{"compound": "MnCoAlB2", "space_group": "Amm2", "method": "DFT-r2SCAN", "formation energy [eV per atom]": -0.33}
{"compound": "C15H10N2OS", "space_group": "P-1", "method": "r2SCAN+rVV10", "N 2p electron count per atom (filled states)": 3.5, "mean energy of the filled nitrogen 2p states measured from the valence band edge [eV]": -3.82, "S 3p electron count per atom (filled states)": 3.9, "mean energy of the filled sulfur 3p states measured from the valence band edge [eV]": -3.05}